Computed values

Within DFT-r2SCAN, LuFeCo (Cmcm, orthorhombic) is found to have a volume of the unit cell (Z = 8) of 367.4 Å³.

GeBiTe2 (R-3m, rhombohedral) was studied in PET-OMAD-S (machine-learned potential), where its volume of the unit cell (hexagonal axes) equals 344.3 Å³ and its number of formula units Z equals 3.

FeSi15(CN2)8N16 (P1, triclinic) was studied in r2SCAN0, where its volume of the unit cell (56 atoms) equals 726.3 Å³ and its volume per atom equals 12.97 Å³.

MgCd3S4 (R3m, rhombohedral) was studied in DFT-PBEsol, where its volume of the unit cell (hexagonal axes, 24 atoms) equals 579.8 Å³ and its volume per atom equals 24.16 Å³.

BeMg3S2Se2 (R3m, rhombohedral) was studied in DFT-r2SCAN, where its volume of the unit cell (hexagonal axes, 24 atoms) equals 531.1 Å³.

Within r2SCAN+SOC, TiNb2Si6 (C222, orthorhombic) is found to have a volume of the unit cell of 258.7 Å³ and a number of atoms in the cell of 18.

Sr2FeB2O6 (P2_1/c, monoclinic) was studied in PBE+U, where its volume of the unit cell (22 atoms) equals 290.6 Å³.

Within DFT-PBEsol, RbLuSe2 (R-3m) is found to have a volume of the unit cell (hexagonal axes, 12 atoms) of 346.3 Å³.

NbMoW (Imma, orthorhombic) was studied in DFT-r2SCAN, where its volume of the unit cell equals 207.1 Å³ and its number of formula units Z equals 4.

BeAg2GeS4 (I-42m) was studied in PET-OMAD-S (machine-learned potential), where its volume of the unit cell (16 atoms) equals 307.4 Å³.

niobium phosphide (NbP) (P-6m2, hexagonal) was studied in DFT (LDA), where its volume of the unit cell equals 30.61 Å³ and its number of formula units Z equals 1.

nickel (Ni) (Fm-3m, cubic) was studied in DFT-PBEsol, where its volume of the unit cell (4 atoms) equals 41.47 Å³.

α-zirconium (P6_3/mmc, hexagonal) was studied in DFT-PBE, where its volume of the unit cell (2 atoms) equals 46.78 Å³ and its volume per atom equals 23.39 Å³.

Sr2La2Cu3O10 (I4/mmm, tetragonal) was studied in DFT-r2SCAN, where its volume of the unit cell equals 407.3 Å³ and its number of formula units Z equals 2.

BeBr2 (Ibam) was studied in DFT-PBE, where its volume of the unit cell equals 430.8 Å³ and its number of atoms in the cell equals 12.

Within DFT-r2SCAN, PtGeS (Pca2_1, orthorhombic) is found to have a volume of the unit cell of 205.3 Å³ and a number of formula units Z of 4.

Ti2MoAl (Fm-3m, cubic) was studied in PET-OMat-S (machine-learned potential), where its volume of the unit cell equals 256.4 Å³ and its number of formula units Z equals 4.

CuAl2-type Ta2Ni was studied in BEEF-vdW, where its volume of the unit cell (12 atoms) equals 189.7 Å³ and its volume per atom equals 15.81 Å³.

Within r2SCAN+D3(BJ), AuRhF4 (Cmmm, orthorhombic) is found to have a volume of the unit cell (Z = 2) of 182.6 Å³.

BaLa2HfO6 (R32) was studied in MACE-MPA-0 (machine-learned potential), where its volume of the unit cell (hexagonal axes) equals 530.4 Å³ and its number of atoms in the cell equals 30.

ScInS2 (R3m, rhombohedral) was studied in HSE03, where its volume of the unit cell (hexagonal axes) equals 273.2 Å³ and its number of formula units Z equals 3.

InAlSb2 (P3m1, trigonal) was studied in PET-OMat-S (machine-learned potential), where its volume of the unit cell equals 266.3 Å³ and its number of formula units Z equals 2.

Within PET-OMat-S (machine-learned potential), MoCoNiCu (I-4m2) is found to have a volume of the unit cell (8 atoms) of 96.25 Å³ and a volume per atom of 12.03 Å³.

Within rev-vdW-DF2, Bi3Se4 (R-3m) is found to have a volume of the unit cell (hexagonal axes) of 610.5 Å³, a number of formula units Z of 3 and a volume per atom of 29.07 Å³.

Hf2Rh2Zn (Immm, orthorhombic) was studied in DFT-PBEsol, where its volume of the unit cell equals 170.6 Å³, its number of atoms in the cell equals 10 and its volume per atom equals 17.06 Å³.

Within PET-MAD-S 1.6 (machine-learned potential), β-tin germanium (I4_1/amd, tetragonal) is found to have a volume of the unit cell of 74.84 Å³ and a number of atoms in the cell of 4.

Pd4GeSi (P-6, hexagonal) was studied in MACE-MPA-0 (machine-learned potential), where its volume of the unit cell equals 269.9 Å³ and its number of atoms in the cell equals 18.

TbHf2Co9 (R-3m, rhombohedral) was studied in DFT-r2SCAN, where its volume of the unit cell (hexagonal axes, Z = 3) equals 487.8 Å³.

ZrTiSe2S2 (Cmmm, orthorhombic) was studied in GFN1-xTB (tight binding) (remark: doubtful: it relaxed to a cell whose proportions differ from the given one's by over 8%), where its volume of the unit cell equals 259.9 Å³ and its number of formula units Z equals 2.

Ba2SrTeO6 (Fm-3m, cubic) was studied in DFT-r2SCAN, where its volume of the unit cell (40 atoms) equals 637.2 Å³.

SrCaO2 (P4/mmm, tetragonal) was studied in DFT-HSE06, where its volume of the unit cell equals 62.26 Å³, its number of formula units Z equals 1 and its volume per atom equals 15.56 Å³.

Within r2SCAN+U, Sr3Fe2RhO9 (P-3m1, trigonal) is found to have a volume of the unit cell (15 atoms) of 182.2 Å³.